DFT results

r2SCAN meta-GGA predicts that Ta₂NiH₃ (Cc) (element: Ta) has a mean Ta 4f7/2 core-level shift due to screening of 0.04 eV.